{"compound": "GaZnMg", "space_group": "P63mc, hexagonal", "method": "DFT (r2SCAN)", "r2SCAN logarithmically averaged phonon energy ħω_log [meV]": 11.5, "r2SCAN London penetration depth λL in the clean limit [nm]": 32, "clean-limit coherence length (r2SCAN) [nm]": 590, "relative spread of the superconducting gap Δk across the Fermi surface in r2SCAN [%]": 41, "electron–phonon coupling constant times mean square phonon energy in r2SCAN [meV²]": 137}